Within HSE, monoclinic Ti4B2SnPb (P2/m) is found to have a min. optical phonon freq. at Γ (imag. as negative) of 69.35 cm-1.
Within PET-MAD-S 1.6 (machine-learned potential), rhombohedral Mg3Pb4S7 (R-3m) (+2.25% [0001] uniaxial strain, lateral dimensions fixed) is found to have a min. optical phonon freq. at Γ (imag. as negative) of 28.59 cm-1.
Within r2SCAN+D3(BJ), trigonal ordered NbS0.75Se1.25 (P3m1) is found to have a min. optical phonon freq. at Γ (imag. as negative) of 12.50 cm-1.
Within PET-OMAD-S (machine-learned potential), La3YSc2Se3S3 (Cm) is found to have a min. optical phonon freq. at Γ (imag. as negative) of 83.52 cm-1.